First-principles data

At the PET-OMat-S (machine-learned potential) level, SnCdPbS₃ (#156) shows a volume of the unit cell (6 atoms) of 145.4 Å³. According to PBE+U, ZnMn₃Na₄F₁₂ (#229) has a cell volume (Z = 2) of 578.0 Å³. At the r2SCAN meta-GGA level, Al₂TiSi (#139) shows a conventional cell volume of 118.6 Å³, a number of atoms in the cell of 8 and a volume per atom of 14.82 Å³. At the r2SCAN meta-GGA level, Ga₂FeMn (#123) shows a unit cell volume (4 atoms) of 53.72 Å³ and a volume per atom of 13.43 Å³. According to PET-OMAD-S (machine-learned potential), AuYS₂ (#166) has a unit cell volume (hexagonal axes) of 310.6 Å³ and a number of atoms in the cell of 12. According to r2SCAN meta-GGA, HgSnMgPbTe₄ (#10) has a volume of the unit cell of 244.7 Å³, a number of atoms in the cell of 8 and a volume per atom of 30.59 Å³. At the r2SCAN meta-GGA level, Ni₁₂Ti₃Zr (#194) shows a unit-cell volume of 751.4 Å³ and a number of atoms in the cell of 64. At the GFN1-xTB (tight binding) level, SnSi₇ (#215) shows a unit-cell volume of 183.7 Å³ and a number of formula units Z of 1. According to r²SCAN+rVV10, ScAgS₂ (#227) has a unit cell volume (Z = 16) of 1223 Å³. At the PET-MAD-S 1.6 (machine-learned potential) level, CdCa (#62) (remark: doubtful: it relaxed to a cell whose proportions differ from the given one's by over 8%) shows a unit cell volume of 235.0 Å³, a number of formula units Z of 4 and a volume per atom of 29.38 Å³. According to r2SCAN meta-GGA, CrZr₆ (#148) has a unit cell volume (hexagonal axes) of 450.5 Å³ and a number of atoms in the cell of 21. According to r²SCAN+U, double perovskite OsFeCa₂O₆ has a unit cell volume of 227.6 Å³ and a number of formula units Z of 2. According to r²SCAN+rVV10, MgSr₂P₂ (#36) has a unit cell volume (Z = 4) of 533.0 Å³. At the r²SCAN+D3(BJ) level, Sn₃TeS₂Se₃ (#156) shows a cell volume (Z = 1) of 235.3 Å³. At the r2SCAN meta-GGA level, Zn₄Cu₂Ag (#139) shows a unit cell volume of 195.8 Å³, a number of atoms in the cell of 14 and a volume per atom of 13.99 Å³. At the PBE+D3(BJ) level, Sn₃Ag₂Au (#42) shows a unit cell volume of 521.9 Å³ and a number of formula units Z of 4. According to PET-OMat-S (machine-learned potential), Al₂ZnB₆ (#191) has a volume of the conventional unit cell of 78.47 Å³, a number of formula units Z of 1 and a volume per atom of 8.719 Å³. According to r2SCAN meta-GGA, Ni₅CeP₃ (#63) has a unit-cell volume of 473.0 Å³ and a number of formula units Z of 4. According to r2SCAN meta-GGA, CuNb₂Si₂ (#71) has a unit cell volume of 145.0 Å³, a number of atoms in the cell of 10 and a volume per atom of 14.50 Å³. According to MACE-MPA-0+D3(BJ) (machine-learned potential), Sc₃LuS₃O₄ (#38) has a volume of the conventional unit cell (Z = 2) of 315.5 Å³ and a volume per atom of 14.34 Å³. At the r2SCAN meta-GGA level, GaInSc₂N₄ (#12) shows a unit-cell volume of 179.4 Å³ and a number of formula units Z of 2. According to r²SCAN+rVV10, AlCsSe₂ (#15) has a cell volume (16 atoms) of 532.3 Å³. According to r2SCAN meta-GGA, Sc₈CO₄N₃ (#166) has a cell volume V (hexagonal axes, Z = 3) of 544.3 Å³. At the WC level, Sr2N (R-3m) shows a unit cell volume (hexagonal axes, 9 atoms) of 251.5 Å³ and a volume per atom of 27.94 Å³. According to DFT (PBEsol), PbGe₂S₃ (#71) has a unit cell volume (Z = 2) of 255.9 Å³. According to r2SCAN meta-GGA, KHTe (#1) (remark: doubtful) has a cell volume (Z = 2) of 177.5 Å³. According to r2SCAN meta-GGA, Mn2PtAl (I4/mmm) has a cell volume (Z = 2) of 115.0 Å³ and a volume per atom of 14.37 Å³. According to MACE-MPA-0 (machine-learned potential), TiOSe (#216) has a cell volume V (Z = 4) of 193.8 Å³. At the DFT (PBE) level, B2 AlSc shows a unit cell volume of 38.67 Å³ and a number of atoms in the cell of 2. According to PET-OMAD-S (machine-learned potential), Sb₃GaPAs₃ (#25) has a unit cell volume (8 atoms) of 188.3 Å³. At the DFT (PBE) level, CoReB (#62) shows a cell volume of 119.9 Å³ and a number of formula units Z of 4. At the DFT (PBEsol) level, Ru₂Mg₃ (#213) shows a cell volume of 326.0 Å³ and a number of atoms in the cell of 20.